manganese titanium telluride MnTi5Te10 [P-1, No. 2] by r2SCAN+rVV10 → field gradient Vzz (Mn) -2.10 ×10²¹ V/m², field gradient's asymmetry (Mn) 0.03, quadrupole coupling size (Mn) 16.7 MHz, highest NQR line (Mn) 5.02 MHz
C12H13NO2 [P21, No. 4] by r2SCAN+rVV10 → field gradient Vzz (N) -7.85 ×10²¹ V/m², field gradient's asymmetry (N) 0.18, quadrupole coupling size (N) 3.88 MHz, highest NQR line (N) 3.08 MHz
calcium hafnium zirconium nitride Ca3HfZr2N6 [C2/m, No. 12] by r2SCAN → field gradient Vzz (Hf) 6.83 ×10²¹ V/m², field gradient's asymmetry (Hf) 0.05, quadrupole coupling size (Hf) 556 MHz, highest NQR line (Hf) 119 MHz, field gradient Vzz (Zr) 3.02 ×10²¹ V/m², field gradient's asymmetry (Zr) 0.04
palladium platinum silicide PdPtSi2 [P21/m, No. 11] by r2SCAN → field gradient Vzz (Pd) 2.84 ×10²¹ V/m², field gradient's asymmetry (Pd) 0.21, quadrupole coupling size (Pd) 45.3 MHz, highest NQR line (Pd) 13.5 MHz
nickel cobalt oxide Ni4CoO8 [C2/m, No. 12] by r2SCAN+U → field gradient Vzz (Co) -0.94 ×10²¹ V/m², field gradient's asymmetry (Co) 0.84, quadrupole coupling size (Co) 9.60 MHz, highest NQR line (Co) 1.90 MHz
Ba-Pd-Au-Zn compound Ba8PdAu2Zn [P2/m, No. 10] by r2SCAN → field gradient Vzz (Pd) -2.78 ×10²¹ V/m², quadrupole coupling size (Pd) 44.4 MHz, highest NQR line (Pd) 13.0 MHz, field gradient Vzz (Zn) 1.82 ×10²¹ V/m²
Sc-Zn-Al compound Sc4Zn2Al5 [P2/m, No. 10] by r2SCAN → field gradient Vzz (Zn) 4.86 ×10²¹ V/m², field gradient's asymmetry (Zn) 0.49, quadrupole coupling size (Zn) 14.3 MHz, highest NQR line (Zn) 4.13 MHz
Y-Ga-Al compound Y6GaAl5 [Cmmm, No. 65] by r2SCAN → field gradient Vzz (Ga) 0.35 ×10²¹ V/m², field gradient's asymmetry (Ga) 0.15, quadrupole coupling size (Ga) 1.45 MHz, highest NQR line (Ga) 0.726 MHz
barium tin telluride BaSn2Te4 [I422, No. 97] by r2SCAN+rVV10 → field gradient Vzz (Te) -40.6 ×10²¹ V/m², field gradient's asymmetry (Te) 0.51
Ni-Pd-Pt compound Ni6PdPt5 [Immm, No. 71] by r2SCAN → field gradient Vzz (Pd) 2.22 ×10²¹ V/m², field gradient's asymmetry (Pd) 0.24, quadrupole coupling size (Pd) 35.4 MHz, highest NQR line (Pd) 10.5 MHz
Ru-Au-Al compound Ru2AuAl3 [Cmmm, No. 65] by r2SCAN → field gradient Vzz (Ru) 0.60 ×10²¹ V/m², quadrupole coupling size (Ru) 6.69 MHz, highest NQR line (Ru) 1.99 MHz
ZnPuF5 [C2/c] by r2SCAN+U → field gradient Vzz (Zn) -4.24 ×10²¹ V/m², field gradient's asymmetry (Zn) 0.80, quadrupole coupling size (Zn) 12.5 MHz, highest NQR line (Zn) 3.42 MHz
rhodium bismuth antimonide RhBiSb [P21/c, No. 14] by r2SCAN → field gradient Vzz (Sb) -13.8 ×10²¹ V/m², field gradient's asymmetry (Sb) 0.50, quadrupole coupling size (Sb) 181 MHz, highest NQR line (Sb) 51.9 MHz
bismuth gallium oxide Bi5Ga2O12 [C2/m, No. 12] by r2SCAN → field gradient Vzz (Ga) 2.48 ×10²¹ V/m², field gradient's asymmetry (Ga) 0.86, quadrupole coupling size (Ga) 10.2 MHz, highest NQR line (Ga) 5.72 MHz
Y2Ni2Al [Immm] by r2SCAN → field gradient Vzz (Y) 4.58 ×10²¹ V/m², field gradient's asymmetry (Y) 0.50, field gradient Vzz (Ni) 4.80 ×10²¹ V/m², field gradient's asymmetry (Ni) 0.04, quadrupole coupling size (Ni) 18.8 MHz, highest NQR line (Ni) 9.39 MHz
cesium silver phosphide Cs2AgP [Cmcm, No. 63] by r2SCAN+rVV10 → field gradient Vzz (Cs) -7.48 ×10²¹ V/m², field gradient's asymmetry (Cs) 0.08, quadrupole coupling size (Cs) 0.620 MHz, highest NQR line (Cs) 0.133 MHz, field gradient Vzz (Ag) -23.5 ×10²¹ V/m², field gradient's asymmetry (Ag) 0.04
CaLa3Ir2 [Ibam] by r2SCAN → field gradient Vzz (Ca) -5.71 ×10²¹ V/m², field gradient's asymmetry (Ca) 0.01, quadrupole coupling size (Ca) 5.63 MHz, highest NQR line (Ca) 1.21 MHz
C8H20ClLiO8 [C2/c, No. 15] by r2SCAN+rVV10 → field gradient Vzz (Li) -0.051 ×10²¹ V/m², field gradient's asymmetry (Li) 0.85, quadrupole coupling size (Li) 0.049 MHz, highest NQR line (Li) 0.027 MHz, field gradient Vzz (Cl) -0.52 ×10²¹ V/m², field gradient's asymmetry (Cl) 0.52
bismuth copper aluminum sulfide BiCu2AlS4 [I-42m, No. 121] by r2SCAN → field gradient Vzz (Bi) 20.9 ×10²¹ V/m², field gradient's asymmetry (Bi) 0.00, quadrupole coupling size (Bi) 213 MHz, highest NQR line (Bi) 35.5 MHz, field gradient Vzz (Cu) 0.42 ×10²¹ V/m², field gradient's asymmetry (Cu) 0.00
ordered ZrIn0.8Al0.2 [P4/mmm, No. 123] by r2SCAN → field gradient Vzz (Al) -2.89 ×10²¹ V/m², field gradient's asymmetry (Al) 0.00, quadrupole coupling size (Al) 10.3 MHz, highest NQR line (Al) 3.08 MHz
Ba-Mg-Ga compound BaMg2Ga3 [Cmcm, No. 63] by r2SCAN → field gradient Vzz (Ba) 8.11 ×10²¹ V/m², field gradient's asymmetry (Ba) 0.59, quadrupole coupling size (Ba) 46.3 MHz, highest NQR line (Ba) 24.5 MHz, field gradient Vzz (Mg) 0.72 ×10²¹ V/m², field gradient's asymmetry (Mg) 0.69
nickel molybdenum oxide Ni2Mo3O8 [P63mc, No. 186] by r2SCAN+U → field gradient Vzz (Mo) -9.44 ×10²¹ V/m², field gradient's asymmetry (Mo) 0.51, quadrupole coupling size (Mo) 5.02 MHz, highest NQR line (Mo) 1.44 MHz
La-Sc-Mg compound LaSc4Mg5 [P4/mmm, No. 123] by r2SCAN → field gradient Vzz (La) -13.3 ×10²¹ V/m², field gradient's asymmetry (La) 0.02, quadrupole coupling size (La) 66.3 MHz, highest NQR line (La) 14.2 MHz
lanthanum nickel zinc nitride LaNiZnN [P4/nmm, No. 129] by r2SCAN → field gradient Vzz (La) 3.93 ×10²¹ V/m², field gradient's asymmetry (La) 0.00, quadrupole coupling size (La) 19.6 MHz, highest NQR line (La) 4.19 MHz, field gradient Vzz (Ni) -1.27 ×10²¹ V/m², field gradient's asymmetry (Ni) 0.00